When TbPdAl (P-62m) is calculated with DFT (r2SCAN), the DOS(EF) is 0.63 per eV per atom.

We ran DFT (r2SCAN) on IrCuGe4 (I4/mcm) and found that its DOS(EF) is 0.14 per eV per atom.

When La2Pd3AuSb4 (P-4m2) is calculated with DFT (r2SCAN), the DOS(EF) is 0.32 per eV per atom.

When Pd₈AgTe₂ (Cm) is calculated with DFT (r2SCAN), the DOS(EF) is 0.51 per eV per atom.

When LaYGe₂ (Amm2) is calculated with DFT (r2SCAN), the DOS(EF) is 0.55 per eV per atom.

We ran r2SCAN+rVV10 on Ba₂GeTe₅ (Pnma) and found that its DOS(EF) is 0.13 per eV per atom.

We ran DFT (r2SCAN) on CaPtZn3 (Cmcm) and found that its DOS(EF) is 0.35 per eV per atom.

When LaNiRhSbP (P4/nmm) is calculated with DFT (r2SCAN), the DOS(EF) is 0.40 per eV per atom.

We ran DFT (r2SCAN) on Cu3FeS4 (P-43m) and found that its DOS(EF) is 0.35 per eV per atom.

When MgCrON (P4/mmm) is calculated with DFT (r2SCAN), the DOS(EF) is 0.21 per eV per atom.

When MgPd₁₄In (P4/mmm) is calculated with DFT (r2SCAN), the DOS(EF) is 1.15 per eV per atom.

When YAsSe (I4/mmm) is calculated with DFT (r2SCAN), the DOS(EF) is 0.12 per eV per atom.

We ran DFT (r2SCAN) on YMg2Ni9 (R-3m) and found that its DOS(EF) is 0.66 per eV per atom.

When La2Pd4AgSn3 (P-4m2) is calculated with DFT (r2SCAN), the DOS(EF) is 0.59 per eV per atom.

When BaIn2Ge2 (P-3m1) is calculated with DFT (r2SCAN), the DOS(EF) is 0.074 per eV per atom.

We ran DFT (r2SCAN) on Sr₃MgIn (Cmcm) and found that its DOS(EF) is 0.66 per eV per atom.

We ran DFT (r2SCAN) on ScAg2Zn6 (Immm) and found that its DOS(EF) is 0.36 per eV per atom.

We ran DFT (r2SCAN) on Sc₈CAs₃S₃ (R-3m) and found that its DOS(EF) is 0.55 per eV per atom.

When Pd2TiAl (P4/mmm) is calculated with DFT (r2SCAN), the DOS(EF) is 0.49 per eV per atom.

When La₂Ir₃CuGe₄ (P-4m2) is calculated with DFT (r2SCAN), the DOS(EF) is 0.51 per eV per atom.

When Sc2ZrNi4Ge2Si2 (Immm) is calculated with DFT (r2SCAN), the DOS(EF) is 0.48 per eV per atom.

When ScCu₂Zn₂ (P2₁/m) is calculated with DFT (r2SCAN), the DOS(EF) is 0.36 per eV per atom.

When Ho₄Ni₁₀Ga₂₁ (C2/m) is calculated with DFT (r2SCAN), the DOS(EF) is 0.28 per eV per atom.

When Sc₄RuCu₂ (R-3m) is calculated with DFT (r2SCAN), the DOS(EF) is 0.71 per eV per atom.